DFT results

## (101)-oriented tetragonal O2Pr2Te surface (space group I4/mmm), Pr-terminated, with O beneath, from the bulk band edges
HSE06 results
remark: 4f levels left out
surface electron affinity: 0.75 eV

## (001)-oriented monoclinic GdO9Ta3 surface (space group P21/m), terminated by 2 O, with Gd beneath, from the bulk band edges
HSE06 results
surface electron affinity: 2.89 eV

## B2NP, two-dimensional crystal, at the lattice parameters of B2NAs
PBEsol results
electron affinity: 3.89 eV

## Ba2Cu2O5 (space group Pna21), (011) surface, ending in Ba over O, from the bulk band edges
r2SCAN results
surface electron affinity: 2.43 eV

## (100)-oriented orthorhombic CdNaO4V surface (space group Cmcm), O-terminated, with NaCdVO2 beneath, from the bulk band edges
HSE06 results
surface electron affinity: 2.86 eV

## CaSnO2S (space group P4mm), (100) surface, ending in CaO over SnOS, from the bulk band edges
HSE06 results
surface electron affinity: 2.83 eV

## Sr6BiFe(BO3)6 (space group R-3), (31-42) surface, ending in 2 O over O, from the bulk band edges
r2SCAN+U results
surface electron affinity: 3.06 eV

## (110)-oriented tetragonal B2CS surface (space group I-42d), d_slab = 8.8 Å
r2SCAN+rVV10 results
surface electron affinity: 4.16 eV

## (101)-oriented tetragonal Ba3O6Y2 surface (space group I4/mmm), O-terminated, with Y beneath, from the bulk band edges
HSE06 results
surface electron affinity: 0.62 eV

## RbCuO2 (space group C2/c), (100) surface, 9.6 Å film
PBEsol results
surface electron affinity: 4.70 eV

## (11-20)-oriented LiNbO3-type NiO3Ti surface, O-terminated, with O and O beneath, from the bulk band edges
HSE06 results
surface electron affinity: 3.79 eV

## (100)-oriented monoclinic AgS2Y surface (space group P2/m), d_slab = 6.5 Å
HISS results
surface electron affinity: 2.37 eV

## (100)-oriented monoclinic CaMoO3 surface (space group P21/c), O-terminated, with Mo and O beneath, from the bulk band edges
r2SCAN+U results
surface electron affinity: 3.05 eV

## (10-2)-oriented triclinic B2Mg2O5 surface, O-terminated, with O and Mg2B2O beneath, from the bulk band edges
HSE06 results
surface electron affinity: 0.53 eV

## MgSO4 (space group Cmcm), (110) surface, ending in O over S and 2 O, from the bulk band edges
r2SCAN results
surface electron affinity: 4.15 eV

## Ca2CoTeO6 (space group P21/c), (001) surface, ending in Ca2O2 over 2 O, from the bulk band edges
r2SCAN+U results
surface electron affinity: 1.57 eV

## (111)-oriented CdLu2S4 thiospinel surface, terminated by a half-occupied layer of Lu, with Cd beneath, from the bulk band edges
r2SCAN results
surface electron affinity: 3.31 eV

## Ge3N4, (0001) thin film, thickness ~8 Å, As replacing the outermost N atoms
MS2 results
electron affinity: 4.53 eV

## (010)-oriented triclinic K3NS2O6·H2O surface (space group P-1), OH-terminated, with O beneath, from the bulk band edges
r2SCAN results
surface electron affinity: 0.37 eV

## (001)-oriented tetragonal BaS3 surface (space group P-421m), terminated by 2 S, with S beneath, from the bulk band edges
r2SCAN+rVV10 results
surface electron affinity: 4.33 eV

## InS3Si, two-dimensional crystal
HSE06 results
electron affinity: 4.25 eV

## (111)-oriented orthorhombic Cs2P3 surface (space group Fmmm), Cs-terminated, with P, Cs and P beneath, from the bulk band edges
r2SCAN+rVV10 results
surface electron affinity: 1.51 eV

## (110)-oriented monoclinic As2BaO8V surface (space group P21/c), Ba-terminated, with O beneath, from the bulk band edges
HSE06 results
surface electron affinity: 2.68 eV

## (001)-oriented monoclinic BaRh2Si9 surface (space group C2/c), Si-terminated, with 2 Si beneath, from the bulk band edges
r2SCAN results
surface electron affinity: 4.38 eV